Simulation summary

monoclinic SnBiCsTe₃ in P2₁/m by r2SCAN+rVV10 => V_zz(Cs) -5.09 ×10²¹ V/m², asymmetry parameter of the electric field gradient at Cs 0.72, absolute value of the nuclear quadrupole coupling constant of cesium 0.422 MHz, frequency of the uppermost Cs NQR line 0.085 MHz, V_zz(Bi) 2.71 ×10²¹ V/m², asymmetry parameter of the electric field gradient at Bi 0.25
Ti4V4Mo3 in C2/m by DFT (r2SCAN) => logarithmic volume derivative of the magnetic moment 6.96, inverse volume compressibility 148 GPa
tetragonal Al₂Ir₃Mo in P4/mmm by DFT (r2SCAN) => absorption cross section per particle volume (C_abs/V) for a small sphere immersed in water, 400 to 700 nm 11 μm²/μm³, absorption cross section per particle volume (C_abs/V) for a small sphere immersed in water, 700 to 1350 nm 5.1 μm²/μm³
orthorhombic Sn₃Pd₂Mg₃ in Cmcm by DFT (r2SCAN) => absorption cross section per particle volume (C_abs/V) for a small sphere immersed in water, 400 to 700 nm 16 μm²/μm³, absorption cross section per particle volume (C_abs/V) for a small sphere immersed in water, 700 to 1350 nm 5.1 μm²/μm³
monolayer BiOI on TiTe2 by r2SCAN+rVV10 => unrelaxed interfacial cleavage energy 0.219 J/m², vertical separation d_z at the interface 3.72 angstrom, work function Φ of the contact 5.07 eV, ΔE_vac on adding the sheet -0.0993 eV
tetragonal RuCr₄Nb₅ in P4/mmm by DFT (r2SCAN) => logarithmic volume derivative of the magnetic moment 5.22, inverse volume compressibility 197 GPa
tetragonal Zn₂Ni₃Mg in P4/mmm by DFT (r2SCAN) => bulk modulus B 136 GPa
monoclinic SbS₆IF₆ in P2/c by r2SCAN+rVV10 => V_zz(Sb) -1.37 ×10²¹ V/m², asymmetry parameter of the electric field gradient at Sb 0.67, absolute value of the nuclear quadrupole coupling constant of antimony 18.0 MHz, frequency of the uppermost Sb NQR line 5.04 MHz, V_zz(I) 155 ×10²¹ V/m², asymmetry parameter of the electric field gradient at I 0.04
monoclinic CuNiBa in P2₁/m by r2SCAN+rVV10 => C46 -0.7 GPa
ScB₂/In₂AsP(110) metal-semiconductor junction by DFT (r2SCAN) => interface energy 0.69 J/m²
rhombohedral Cu₂YMg₂Ge₂ in R3̄m, Si_{Ge}, 1-in-14 replacement by DFT (r2SCAN) => D(E) averaged from about 0.4 eV below to about 0.4 eV above E_F 0.189 states/eV per atom
tetragonal NpK₄S₅ in I4/m by r2SCAN+rVV10 => average volume per atom 27.9 Å^3/atom
trigonal Mn₂ZnRb₃F₉ in P3̄m1 by r2SCAN+U => V_zz(Zn) 0.126 ×10²¹ V/m², asymmetry parameter of the electric field gradient at Zn 0.00, absolute value of the nuclear quadrupole coupling constant of zinc 0.372 MHz, frequency of the uppermost Zn NQR line 0.112 MHz, V_zz(Mn) -0.074 ×10²¹ V/m², asymmetry parameter of the electric field gradient at Mn 0.00
monoclinic Co₂BiBP₂O₁₀ in P2₁/m by r2SCAN+U => n-type DOS effective mass 39 m₀, conduction band effective density of states N_c at 300 K 6.2e+21 per cm³, energy separation to the next conduction band of the same spin 0.00 eV, hole effective mass 10 m₀, hole density-of-states effective mass 9.4 m₀, 300 K effective density of valence-band states N_V 7.3e+20 per cm³
tetragonal Al₂CdSiAs₄(1 1 0) slab in I4̄ by r2SCAN+rVV10 (remark: may be polar) => surface formation energy 0.89 J/m²
rhombohedral Ca₂PI in R3m by r2SCAN+D3(BJ) => computed direct band gap 2.308 eV
monoclinic PtCu₂Y₂Ba₃O₁₀ in C2/m by DFT (r2SCAN) => barium 5p occupation number per atom 5.9, centroid of the occupied Ba 5p PDOS (E_VBM = 0) -11.46 eV, yttrium 4d occupation number per atom 1.3, centroid of the occupied Y 4d PDOS (E_VBM = 0) -3.00 eV, copper 3d occupation number per atom 9.3, centroid of the occupied Cu 3d PDOS (E_VBM = 0) -2.50 eV
triclinic V₂Y₂O₇ in P1̄ by r2SCAN+U and HSE06 => static k value 12.9
orthorhombic AgRh₂Y₆ in Immm by DFT (r2SCAN) => Y 4d PDOS at E_F (states/eV/Y atom) 1.07, Rh 4d PDOS at E_F (states/eV/Rh atom) 0.30, Ag 4d PDOS at E_F (states/eV/Ag atom) 0.086
hexagonal GaNi₃La₂ in P6₃/mmc by DFT (r2SCAN) (remark: metallic, and in good metals electrons carry most of the heat) => B/G 5.38, speed of sound (longitudinal) 3.86 km/s, v_t 1.49 km/s, Debye sound velocity v_D 1.69 km/s, Debye temperature T_D 184 K, amorphous limit of the lattice thermal conductivity 0.51 W/mK
AgAuAl2O4 in P-6m2 by PET-MAD-S 1.6 (machine-learned potential) => average volume per atom 11.1 Å^3/atom
NH4LiBeF4 in Pna21 by DFT (r2SCAN) => position of the strongest infrared absorption band 3282 1/cm, integrated molar absorption coefficient of the strongest IR band 892 km/mol, total integrated IR intensity 5321 km/mol, highest polar LO phonon frequency 3462 1/cm
beta-magnesium molybdate, Moᵢ by r2SCAN with HSE06 band edges => number of unpaired electrons per defect of charge +5 1, number of unpaired electrons per defect of charge +4 0.00, number of unpaired electrons per defect of charge +3 1, number of unpaired electrons per defect of charge +2 0.00, number of unpaired electrons per defect of charge +1 1, number of unpaired electrons per defect of charge 0 2
monoclinic NiSe₃O₉ in Cc by r2SCAN+U shifted to the HSE06 gap => refractive index (589 nm, nearly ⊥ ab plane) 1.90, RI at 589 nm (along b) 1.91, index of refraction at 589 nm along a principal axis tilted 5° from a 1.93